r2SCAN+D3(BJ) gives Sn3Se2Te4 [P-3m1] (on the lattice of Zr3Se2Te4) a D(E) averaged from about 0.2 eV below to about 0.2 eV above E_F of 0.286 states/eV per atom.

r2SCAN meta-GGA predicts that the (100) surface of cubic strontium magnesium tungstate (Sr2O2-terminated, with MgWO4 beneath, from the bulk band edges) has an E_vac − E_CBM of 1.60 eV.